DFT results

According to DFT-PBEsol, antiperovskite Sr3NSb (under 3 GPa) has a lowest q = 0 optical phonon frequency ν_opt (minus sign if imaginary) of 78.79 cm-1.
According to DFT (r2SCAN), orthorhombic KSrGeP2 (space group Fmmm, orthorhombic) has a crystallographic density Dx of 3.02 g/cc, a decomposition energy ΔEd (compound minus competing phases) of 58 meV atom⁻¹ and a cohesive energy per atom of 3.37 eV/atom.
According to rev-vdW-DF2, rhombohedral Na3HO (space group R3c, rhombohedral) has a crystallographic density Dx of 1.79 g/cc and a decomposition energy ΔEd (compound minus competing phases) of 38 meV atom⁻¹.
According to r2SCAN+D4, averaged at 300 K, NbSCl (space group R3m) has a mean hole effective mass mh* of 0.99 mₑ.
According to hybrid DFT (HSE06), orthorhombic K4CdZnS4 (potassium cadmium zinc sulfide) (space group I222, orthorhombic) has a theoretical band gap Eg of 3.53 eV.
According to r2SCAN+rVV10, Cs2PdS2 (space group Immm) has a crystallographic density Dx of 5.08 g/cc, a decomposition energy ΔEd (compound minus competing phases) of -42 meV atom⁻¹ and a cohesive energy per atom of 3.52 eV/atom.
At the DFT (LDA) level, rhombohedral ScInN2 (scandium indium nitride) (space group R3m, rhombohedral) (remark: doubtful: it includes the strain energy of another functional's geometry) shows an E_f of -1.10 eV/atom.
At the r2SCAN+U level, LiFeF6 (space group R-3) shows an E_f of -2.19 eV/atom.